PtSSe on PtSTe; r²SCAN+rVV10; binding energy 14.8 meV/Å²; spacing 3.70 Å; interface dipole 0.151 eV
WSe₂/CdI₂ vdW heterojunction; r²SCAN+rVV10; binding energy 12.69 meV/Å²; spacing 3.699 Å; interface dipole 0.051 eV
WSeS/Mo₀.₇₅W₀.₂₅S₂ vdW heterojunction; r²SCAN+rVV10; binding energy 17.70 meV/Å²; spacing 3.412 Å; interface dipole -0.021 eV
CdPSe₃/In2Se3-tet vdW heterojunction; r²SCAN+rVV10; binding energy 12.00 meV/Å²; spacing 3.529 Å; interface dipole -0.018 eV
YOBr/Bi₂Te₃ vdW heterojunction; r²SCAN+rVV10; binding energy 11.1 meV/Å²; spacing 3.68 Å; interface dipole -0.0885 eV
GaSe on HfS2; r²SCAN+rVV10; binding energy 13.00 meV/Å²; spacing 3.489 Å; interface dipole -0.059 eV
SnSb₂Te₄/MoSeTe vdW heterojunction; r²SCAN+rVV10; binding energy 15.9 meV/Å²; spacing 3.84 Å; interface dipole 0.0894 eV
GaTe/ZrS₃ vdW heterojunction; r²SCAN+rVV10; binding energy 14.29 meV/Å²; spacing 3.632 Å; interface dipole -0.079 eV
GaSe/PdSe₂ vdW heterojunction; r²SCAN+rVV10; binding energy 13.09 meV/Å²; spacing 3.367 Å; interface dipole -0.099 eV
HfS₂/MoS₂ vdW heterojunction; r²SCAN+rVV10; binding energy 15.71 meV/Å²; spacing 3.366 Å; interface dipole 0.009 eV
ZrSeS on MoSeTe; r²SCAN+rVV10 (remark: unreliable, as it has next to no gap); binding energy 15.7 meV/Å²; spacing 3.61 Å; interface dipole 0.212 eV
ZrS2 on MoS2; r²SCAN+rVV10; binding energy 15.6 meV/Å²; spacing 3.31 Å; interface dipole 0.0391 eV
BiITe/Cu₂WS₄ vdW heterojunction; r²SCAN+rVV10; binding energy 11.6 meV/Å²; spacing 3.45 Å; interface dipole -0.0563 eV
GaTe on HfSSe; r²SCAN+rVV10; binding energy 13.04 meV/Å²; spacing 3.637 Å; interface dipole -0.121 eV
antimonene on In2Se3-up; r²SCAN+rVV10 (remark: unreliable, as it has next to no gap); binding energy 13.6 meV/Å²; spacing 3.52 Å; interface dipole -0.600 eV
GaSe/Mo₀.₇₅W₀.₂₅Se₂ vdW heterojunction; r²SCAN+rVV10; binding energy 14.5 meV/Å²; spacing 3.52 Å; interface dipole -0.0593 eV
CH/PtSe₂ vdW heterojunction; r²SCAN+rVV10; binding energy 14.0 meV/Å²; spacing 2.79 Å; interface dipole -0.145 eV
phosphorene/HgI₂ vdW heterojunction; r²SCAN+rVV10; binding energy 12.0 meV/Å²; spacing 3.56 Å; interface dipole 0.0154 eV